DFT results

| formula | symmetry | case | method | remark | result | experimental value |
|---|---|---|---|---|---|---|
| NiAs-type IrSn | - | - | optB86b-vdW | - | min. optical phonon freq. at Γ (imag. as negative) 100.5 1/cm | - |
| Pb2CdPtO6 | Cmmm | - | r²SCAN | - | Pb 6s projected DOS at the Fermi level (states/eV per Pb atom) 0.033; Pb 6p projected DOS at the Fermi level (states/eV per Pb atom) 0.003; Cd 4d projected DOS at the Fermi level (states/eV per Cd atom) 0.003; Pt 5d projected DOS at the Fermi level (states/eV per Pt atom) 0.61; O 2p projected DOS at the Fermi level (states/eV per O atom) 0.055 | - |
| RbVO3 | No. 57 | conduction electrons | HSE06 with spin–orbit coupling | The electrons are so heavy that they may hop rather than move in bands, which the calculation assumes | absolute Seebeck coefficient S(T = 300 K) at doping level N = 1e+18 cm⁻³ -729 μV K⁻¹; absolute Seebeck coefficient S(T = 300 K) at doping level N = 1e+19 cm⁻³ -531 μV K⁻¹; absolute Seebeck coefficient S(T = 300 K) at doping level N = 1e+20 cm⁻³ -337 μV K⁻¹; absolute Seebeck coefficient S(T = 300 K) at doping level N = 1e+21 cm⁻³ -172 μV K⁻¹ | - |
| ordered Sr0.5Ba0.5F2 | No. 166 | - | HSE06+BSE | - | ground-state direct-exciton binding energy 1.197 eV; lowest bright exciton energy 7.594 eV; index of refraction at 589 nm (excitons included) 1.557 | - |
| K2NaTlP2 | No. 72 | - | r²SCAN+rVV10 | - | electron effective mass along [100] 0.57 mₑ; electron effective mass me* along the b direction 1.3 mₑ; electron effective mass along c 1.7 mₑ | - |
| Ir2AgCu3Al2 | R3m | +1% biaxial strain in the (0001) plane | optB88-vdW | - | calculated energy gap 0.00 eV | - |
| Tl3CePu2S6 | C2/m | - | r²SCAN+rVV10 | - | magnetization M 0.92 Bohr magnetons per atom | - |
| MgVSn4 | No. 140 | - | r²SCAN | - | (ρλ)_max (worst transport axis) 21.8 ×10⁻¹⁶ Ω m²; spin polarization of the current -58 % | - |
| Ba2YCr3O7 | No. 47 | - | r²SCAN+U | - | bulk modulus 142 GPa | - |
| Na7TaO6 | R3 | - | r²SCAN+D3(BJ)-ATM | - | min. optical phonon freq. at Γ (imag. as negative) 76.18 1/cm; ε∞ (isotropic average) 3.036; orientationally averaged refractive index in the long-wavelength limit 1.742; birefringence Δn (ne − no) -0.024 | - |
| BaSrZnWO6 | No. 216 | - | r²SCAN | has imaginary modes | lowest phonon frequency ω_min (imaginary shown as negative) -67 1/cm; phonon cutoff frequency 840 1/cm | - |
| Sr3Ag8In3 | Immm | - | r²SCAN | - | 4d-projected electron count per Ag site in the occupied bands 9.9; centre of gravity of the occupied Ag 4d states with respect to the Fermi energy -4.91 eV; 5s-projected electron count per In site in the occupied bands 1.4; centre of gravity of the occupied In 5s states with respect to the Fermi energy -5.41 eV; 5p-projected electron count per In site in the occupied bands 2.5; centre of gravity of the occupied In 5p states with respect to the Fermi energy -2.70 eV | - |
| Zn0.875Cu0.125WO4 | P2/c | random alloy | r²SCAN | - | atomic volume 10.9 Å³/atom | - |
| LaHBr2 | No. 194 | - | r²SCAN+rVV10 | - | phonon cutoff frequency 1124 1/cm; ωLO,max at Γ 1124 1/cm; mean vibrational frequency 322 1/cm; Debye temperature from the mean phonon frequency 619 K; widest phononic band gap 540 1/cm; phonon zero-point energy EZP 60.0 meV atom⁻¹ | - |
| skutterudite CoAs3 | No. 204 | - | BEEF-vdW | - | bulk modulus 102 GPa | bulk modulus = 101 GPa (skutterudite) |
| Au2BrI | P-421m | - | r²SCAN+D3(BJ) | - | calculated smallest valence-to-conduction band gap at the same k-point 1.886 eV | - |